Calculated properties

formula & space group & theory & saturation magnetisation μ_0M_s [T] & degree of spin polarisation at the Fermi energy [%] \\
\hline
monoclinic ordered Sc₃Hf₀.₅Zr₁.₅ & P2₁/m, #11 & r2SCAN & 0.091 & -25 \\